HSE06@PBE predicts that potassium phosphide in Fm-3m has a calculated band gap E_g of 1.62 eV. DFT-r2SCAN predicts that PbB2O3F2 in P3 has a volumetric mass density of 6.09 g/cm³ and an atomization energy per atom of 5.73 eV/atom. DFT-PBE predicts that V3O2N in P4/mmm has a G of 167 GPa and an elastic modulus of 414 GPa. r2SCAN+rVV10 gives AlB2N2P in I-4m2 a hole effective mass (harmonic mean over directions) of 0.390 m_e. DFT-r2SCAN predicts that La3Al2Ge2 in Immm has a largest atom-resolved magnetic moment of 0.20 μ_B, a μ_0M_s of 0.00 T, an absolute value of the spin polarization at E_F of 0.0 % and an energetic preference for ferromagnetism over the lowest-lying alternative ordering of -5 meV per magnetic atom. PW91 predicts that TiMoC in I-4m2 has a density of states N(E) averaged over approximately E_F ± 0.2 eV of 0.598 states/eV per atom. DFT-r2SCAN predicts that CaAlSiN3 in Cc has a volumetric mass density of 3.25 g/cm³, an energy relative to competing phases of -27 meV atom⁻¹ and an atomization energy per atom of 5.65 eV/atom. Experiment gives CaAlSiN3 (Cmc21) a density of 3.26 g/cm³ (Eu2+-activated phosphor). DFT-r2SCAN predicts that Na2(ClO4)F in Pnma has a V/N of 14.3 Å³/atom. DFT-r2SCAN gives GdZrTaB6 in P63/mmc a formation energy of -0.79 eV/atom. DFT-PBE predicts that BC2N in Pmm2 (uniaxial strain ε = +4.5% along [010]) has a total (electronic + ionic) dielectric constant of 8.2. DFT-PBEsol gives Zr2HfC in P63/mmc a volumetric mass density of 8.651 g/cm³, a mean distance to the closest neighbouring atom of 2.517 angstrom, a unit-cell edge length a of 3.246 angstrom, a lattice parameter c of 15.69 angstrom and a mean distance between the hafnium site and the 6 closest atoms of 3.221 angstrom. r2SCAN+rVV10 with independent particles and HSE06's gap gives Ca2SnSe4 in Cmmm a high-frequency dielectric constant ε_∞ in the independent-particle approximation of 6.28, a polarization anisotropy of the absorption onset of 0.20 eV, a theoretical maximum solar cell efficiency for a film 500 nm thick of 27.3 % and an optical absorption coefficient α at 589 nm of 4.16 per μm.